tetragonal HfTe (001) surface (space group P4/nmm)
functional: r2SCAN+rVV10
WF: 3.50 eV

AuZn3 (space group Pm-3n), (110) surface
functional: DFT (r2SCAN)
WF: 4.53 eV

tetragonal Sc4TiN5 (101) surface (space group I4/mmm), terminated by half a plane of Sc over N, Sc, N and Ti
functional: DFT (r2SCAN)
WF: 2.57 eV

tetragonal SrAu3Ge (001) surface (space group P4/nmm), terminated by Au over 2 Sr
functional: DFT (r2SCAN)
WF: 3.68 eV

orthorhombic Ta2BC (010) surface (space group Cmcm)
functional: DFT (r2SCAN)
WF: 4.42 eV

tetragonal Y5Ir3 (110) surface (space group P4/ncc), terminated by half a plane of Y over Ir
functional: DFT (r2SCAN)
WF: 3.04 eV

rhombohedral PtP2 (10-14) surface (space group R-3m)
functional: r2SCAN+D4
WF: 5.07 eV

Ni2Al5, (001) film, about 10 Å thick, with Ga for the outermost Al
functional: DFT-LDA
WF: 4.53 eV